{"formula": "LaMoN₃", "sg": "Pm", "xc": "r2SCAN", "E_form [eV per atom]": -1.09}
{"formula": "Mg₂YNi", "sg": "Cmcm", "xc": "SevenNet-l3i5 (machine-learned potential)", "E_form [eV per atom]": -0.25}